{"formula": "delta-tungsten mononitride", "xc": "r2SCAN meta-GGA", "elastic tensor component C11 [GPa]": 679, "elastic tensor component C12 [GPa]": 205, "elastic tensor component C13 [GPa]": 284, "elastic tensor component C33 [GPa]": 725, "elastic tensor component C44 [GPa]": 122}
{"formula": "TiW(110) [bcc (110)]/zirconium triselenide (001)", "xc": "r2SCAN+rVV10", "remark": "this method failed a lab check: work of separation", "work of separation (WoS) [J/m²]": 3.20}
{"formula": "BaSrSn2N4", "sg": "I-4", "case": "+1% uniaxial strain along [110]", "xc": "DFT (PBEsol)", "remark": "without LO-TO splitting", "top zone-centre optical mode [cm-1]": 653}
{"formula": "GdIrBr6", "sg": "C2", "xc": "r2SCAN+rVV10", "closest Ir–Br contact distance [angstrom]": 2.51, "closest Gd–Br contact distance [angstrom]": 2.81}
{"formula": "type-II clathrate germanium", "case": "substitutional boron atom, at (0.12, 0.12, 0.12), Wyckoff 8a", "xc": "r2SCAN with HSE06 band edges", "number of unpaired electrons (q = 0)": 1, "number of unpaired electrons (q = -1)": 0.00}
{"formula": "MoN4 (molybdenum nitride)", "sg": "P312", "case": "double counting: following, bands: r2scan, kelvin: 600", "xc": "r2SCAN+DMFT at 600 K", "magnetic-ion contribution to the states at the poorer edge of the DMFT gap (0 if there is no gap or a wide band sets it) [%]": 0.00}
{"formula": "β-PbO2", "sg": "P42/mnm", "case": "+2% biaxial strain in the (001) plane", "lab value": "unstrained PbO2 (β, P42/mnm): optical gap = 1.7 eV", "xc": "WC", "theoretical energy band gap [eV]": 0.00}
{"formula": "Mg2Al2Se5 (magnesium aluminum selenide)", "sg": "P-3m1", "case": "native selenium interstitial", "xc": "r2SCAN+rVV10 with HSE06 band edges", "number of unpaired electrons (q = +2)": 0.00, "number of unpaired electrons (q = +1)": 1, "number of unpaired electrons (q = 0)": 0.00, "number of unpaired electrons (q = -1)": 1, "number of unpaired electrons (q = -2)": 0.00}